DFT results

vacancy-ordered double perovskite cesium hexaiodoplatinate(IV); PET-MAD-S 1.6+D3(BJ) (machine-learned potential); unit cell volume 1449 Å³; number of formula units Z 4